Within PET-MAD-S 1.6+D3(BJ) (machine-learned potential), tetragonal yttrium niobate (YNbO4) [I4_1/amd, #141] is found to have a lowest q = 0 optical phonon frequency ν_opt (minus sign if imaginary) of 67.41 1/cm, a directionally averaged lattice thermal conductivity κ_L at 300 K of 3.869 W m-1 K-1, a lattice contribution to the thermal conductivity normal to the c axis at 300 K of 3.371 W m-1 K-1, a c-axis lattice thermal conductivity at 300 K of 4.867 W m-1 K-1 and an isotopically pure lattice thermal conductivity κ_pure at 300 K, averaged over x, y and z of 3.872 W m-1 K-1.